First-principles data

Task: estimate the DFT-r2SCAN result for CaMgTi2O6 (C2/c).
Answer: Ti 3d orbital occupancy per atom 2.1, mean energy of the filled titanium 3d states measured from the valence band edge -2.44 eV, O 2p orbital occupancy per atom 5.0 and mean energy of the filled oxygen 2p states measured from the valence band edge -1.74 eV

Task: estimate the r2SCAN+rVV10 result for La4BBrCl4 (C2/m).
Answer: Br 4p orbital occupancy per atom 5.3, E_F-referenced center of mass of the occupied Br 4p partial DOS -5.10 eV, Cl 3p orbital occupancy per atom 5.3 and E_F-referenced center of mass of the occupied Cl 3p partial DOS -5.91 eV

Task: estimate the r2SCAN+rVV10 result for the barium phosphide BaP₃ (C2/m).
Answer: Ba 5p orbital occupancy per atom 6.0, mean energy of the filled barium 5p states measured from the valence band edge -13.09 eV, P 3p orbital occupancy per atom 3.8 and mean energy of the filled phosphorus 3p states measured from the valence band edge -3.25 eV

Task: estimate the DFT-r2SCAN result for intermetallic NiCu₂Ga₈ (C2/m).
Answer: Ga 4p orbital occupancy per atom 2.1 and E_F-referenced center of mass of the occupied Ga 4p partial DOS -4.29 eV

Task: estimate the r2SCAN+U result for Bi2NiGaO6 (R3).
Answer: Bi 6s orbital occupancy per atom 1.7, mean energy of the filled bismuth 6s states measured from the valence band edge -8.48 eV, Bi 6p orbital occupancy per atom 1.3, mean energy of the filled bismuth 6p states measured from the valence band edge -3.97 eV, Ni 3d orbital occupancy per atom 8.2 and mean energy of the filled nickel 3d states measured from the valence band edge -2.96 eV

Q: What does r2SCAN+rVV10 give for C₂H₁₀CeCl₃O₃ (P-1)?
A: The C 2p orbital occupancy per atom is 3.0, the mean energy of the filled carbon 2p states measured from the valence band edge is -6.86 eV, the O 2p orbital occupancy per atom is 4.6, the mean energy of the filled oxygen 2p states measured from the valence band edge is -6.20 eV, the Cl 3p orbital occupancy per atom is 5.5 and the mean energy of the filled chlorine 3p states measured from the valence band edge is -3.63 eV.

Q: What does DFT-r2SCAN give for Pt2Sn3 (P63/mmc)?
A: The Pt 5d orbital occupancy per atom is 9.0, the E_F-referenced center of mass of the occupied Pt 5d partial DOS is -3.92 eV, the Sn 5s orbital occupancy per atom is 1.5, the E_F-referenced center of mass of the occupied Sn 5s partial DOS is -7.66 eV, the Sn 5p orbital occupancy per atom is 2.5 and the E_F-referenced center of mass of the occupied Sn 5p partial DOS is -3.98 eV.

Q: What does r2SCAN+rVV10 give for the potassium lead mercury iodide K₂PbHgI₄ (C2/m)?
A: The K 3p orbital occupancy per atom is 6.0, the mean energy of the filled potassium 3p states measured from the valence band edge is -13.01 eV, the Pb 6s orbital occupancy per atom is 2.0, the mean energy of the filled lead 6s states measured from the valence band edge is -6.86 eV, the Pb 6p orbital occupancy per atom is 1.6 and the Hg 5d orbital occupancy per atom is 10.

Task: estimate the r2SCAN+rVV10 result for Ra2H2S (P-3m1).
Answer: H 1s orbital occupancy per atom 1.7, mean energy of the filled hydrogen 1s states measured from the valence band edge -0.81 eV, S 3p orbital occupancy per atom 5.5 and mean energy of the filled sulfur 3p states measured from the valence band edge -0.65 eV

Q: What does DFT-r2SCAN give for intermetallic Sc₂RuCuGa₄ (Amm2)?
A: The Sc 3d orbital occupancy per atom is 1.8, the E_F-referenced center of mass of the occupied Sc 3d partial DOS is -1.93 eV, the Ru 4d orbital occupancy per atom is 7.5, the E_F-referenced center of mass of the occupied Ru 4d partial DOS is -2.08 eV, the Cu 3d orbital occupancy per atom is 9.6 and the E_F-referenced center of mass of the occupied Cu 3d partial DOS is -3.66 eV.

Q: What does DFT-r2SCAN give for LaAgTiO4 (P4/nmm)?
A: The Ti 3d orbital occupancy per atom is 2.0, the mean energy of the filled titanium 3d states measured from the valence band edge is -3.51 eV, the O 2p orbital occupancy per atom is 4.9 and the mean energy of the filled oxygen 2p states measured from the valence band edge is -2.30 eV.

Task: estimate the DFT-r2SCAN result for intermetallic SrNi₆Ga₄ (P-6m2).
Answer: Ni 3d orbital occupancy per atom 8.9, E_F-referenced center of mass of the occupied Ni 3d partial DOS -1.83 eV, Ga 4s orbital occupancy per atom 1.3, E_F-referenced center of mass of the occupied Ga 4s partial DOS -6.87 eV, Ga 4p orbital occupancy per atom 2.5 and E_F-referenced center of mass of the occupied Ga 4p partial DOS -3.44 eV

Task: estimate the r2SCAN+rVV10 result for the yttrium gallium telluride Y₅GaTe₄ (I4/m).
Answer: Y 4d orbital occupancy per atom 2.1, E_F-referenced center of mass of the occupied Y 4d partial DOS -3.07 eV, Ga 4s orbital occupancy per atom 1.2, E_F-referenced center of mass of the occupied Ga 4s partial DOS -6.23 eV, Ga 4p orbital occupancy per atom 2.7 and E_F-referenced center of mass of the occupied Ga 4p partial DOS -1.39 eV

Task: estimate the DFT-r2SCAN result for NaZn13-type LaCo₁₃.
Answer: La 5d orbital occupancy per atom 2.5, E_F-referenced center of mass of the occupied La 5d partial DOS -2.78 eV, La 4f orbital occupancy per atom 0.2, E_F-referenced center of mass of the occupied La 4f partial DOS -2.10 eV, Co 3d orbital occupancy per atom 7.8 and E_F-referenced center of mass of the occupied Co 3d partial DOS -2.86 eV

Q: What does DFT-r2SCAN give for intermetallic Zr₄Fe₃Al₁₆ (P4/mmm)?
A: The Zr 4d orbital occupancy per atom is 3.4, the E_F-referenced center of mass of the occupied Zr 4d partial DOS is -2.65 eV, the Fe 3d orbital occupancy per atom is 7.2, the E_F-referenced center of mass of the occupied Fe 3d partial DOS is -1.84 eV, the Al 3p orbital occupancy per atom is 2.1 and the E_F-referenced center of mass of the occupied Al 3p partial DOS is -3.74 eV.

Q: What does DFT-r2SCAN give for the yttrium cobalt indium germanide Y₃CoIn₃Ge₂ (P-62m)?
A: The Y 4d orbital occupancy per atom is 2.1, the E_F-referenced center of mass of the occupied Y 4d partial DOS is -2.55 eV, the Co 3d orbital occupancy per atom is 7.9, the E_F-referenced center of mass of the occupied Co 3d partial DOS is -1.83 eV, the In 5s orbital occupancy per atom is 1.1 and the E_F-referenced center of mass of the occupied In 5s partial DOS is -6.39 eV.